Simulation summary

r2SCAN+rVV10 predicts that AuYCaTe$_{2}$Se [Cmcm, No. 63] has a 4d-projected electron count per Y site in the occupied bands of 1.9, a 5d-projected electron count per Au site in the occupied bands of 9.7, a mean energy of the filled gold 5d states measured from the valence band edge of -4.36 eV, a 5s-projected electron count per Te site in the occupied bands of 1.8, a mean energy of the filled tellurium 5s states measured from the valence band edge of -11.24 eV and a 5p-projected electron count per Te site in the occupied bands of 4.8.

HSE06 predicts that TiHfCa$_{2}$O$_{6}$ [P2$_{1}$/c, No. 14] has a theoretical electronic band gap of 3.84 eV.

r2SCAN with spin–orbit coupling predicts that electron carriers in half-Heusler SnNiZr (remark: The undoped crystal's own electrons and holes change the coefficient by 10 μV/K or more up to 10¹⁸ per cm³ at 600 K and up to 10¹⁹ at 900 K, and the second set's often at heavier doping and lower temperature too. Those values hang on the gap, and on giving electrons and holes the same relaxation time. HSE06 gives these bands a gap of 0.58 eV) has a Seebeck coefficient α for a doping density of 1e+18/cm³ at 900 K of -137 uV/K, a Seebeck coefficient α for a doping density of 1e+19/cm³ at 900 K of -291 uV/K, a Seebeck coefficient α for a doping density of 1e+20/cm³ at 900 K of -304 uV/K and a Seebeck coefficient α for a doping density of 1e+21/cm³ at 900 K of -132 uV/K.

TPSS gives Ir$_{3}$Cr [Pm$\bar{3}$m, No. 221] (+0.75% [111] uniaxial strain) a volume per atom of 13.8 Å³/atom.

r2SCAN+rVV10 with HSE06 band edges gives cubic TmAu(110) deposited on monoclinic As$_{2}$Se$_{3}$(010) (remark: this method failed a lab check: a barrier's change between two metals on one substrate; 4f levels left out) a Φ$_{Bn}$ of 1.16 eV and a Φ$_{Bp}$ of 0.807 eV.

PBEsol predicts that LaSi2NbO8 [I-4m2] (remark: doubtful) has a directionally averaged hole effective mass (harmonic mean) of 1.256 m₀.

HSE06 predicts that the (10-2) surface of Sm2OS2 [P21/c] (ending in S over Sm, from the bulk band edges) (remark: 4f levels left out) has a VBM depth below vacuum of 6.06 eV.

r²SCAN predicts that Pd$_{2}$MgSi [Cmcm, No. 63] has a worst-axis ρ$_{0λ}$ of 18.0 ×10⁻¹⁶ Ω m².

PBEsol+U predicts that CoSrBaF$_{6}$ [P$\bar{3}$1c, No. 163] has a frequency of the strongest IR mode of 292 cm-1, an I$_{IR}$ of the strongest band of 758 km/mol, an IR intensity summed over all modes of 2030 km/mol and a highest longitudinal-optic (LO) polar mode frequency of 426 cm-1.

r²SCAN predicts that CoZr$_{2}$ [Cmcm, No. 63] has a CIE L* of 80, a CIELAB red-green coordinate a* of -2, a b* coordinate in CIELAB colour space of 2 and a metric chroma C*$_{ab}$ of 2.

r²SCAN gives Cd$_{4}$MgPb$_{2}$BaO$_{8}$ [I4/mmm, No. 139] a volume per atom of 14.6 Å³/atom.

r2SCAN+rVV10 gives GaZnBa$_{4}$ [P4/mmm, No. 123] a site-resolved magnetic moment (Zn) of -0.06 Bohr magnetons and a site-resolved magnetic moment (Ga) of 0.08 Bohr magnetons.